First-principles data

[DFT-r2SCAN] Zn4GaAlAs2Se4 in C2: unit cell volume = 547.7 Å³, number of formula units Z = 2
[DFT-r2SCAN] tetragonal Ti₂NiB₂ in P4/mbm: conventional cell volume = 103.4 Å³, number of atoms in the cell = 10
[DFT-r2SCAN] Na3CuOTe in I4mm: unit cell volume = 285.7 Å³, number of atoms in the cell = 12
[DFT-r2SCAN] tetragonal SmAu₂Al₂ in P4/nmm: volume of the unit cell = 198.4 Å³, number of atoms in the cell = 10, volume per atom = 19.84 Å³
[DFT-PBEsol] orthorhombic Pt₂Ge₃Si in Aem2: cell volume V = 404.6 Å³, number of formula units Z = 4
[DFT-r2SCAN] orthorhombic Sr₂AuAl₃ in Fmmm: unit cell volume (48 atoms) = 1282 Å³, volume per atom = 26.71 Å³
[r2SCAN+rVV10] orthorhombic RePdP₂ in Pnnm: cell volume = 248.0 Å³, number of atoms in the cell = 16
[DFT-PBEsol] monoclinic Ta₄Nb₂C₅N in Cm: volume of the unit cell = 268.8 Å³, number of atoms in the cell = 24
[optB86b-vdW] rhombohedral BiSb in R3m: conventional cell volume (hexagonal axes) = 199.8 Å³, number of atoms in the cell = 6
[DFT-PBEsol] TiV3Mo8 in P-4m2: volume of the conventional unit cell (Z = 1) = 190.7 Å³
[r2SCAN+rVV10] orthorhombic K₂CaBr₄ in Pbam: cell volume = 470.3 Å³, number of atoms in the cell = 14
[r2SCAN+rVV10] B1 HfN: cell volume (8 atoms) = 91.41 Å³